Simulation summary

At the HSE level, monoclinic BaSr₂Ca₂Te₅ (C2/m) (remark: doubtful: it includes the strain energy of another functional's geometry) shows an energy of mixing ΔE_mix (reference states: BaCa₄Te₅ and BaSr₄Te₅, both in space group C2/m) of 6.338 meV/atom.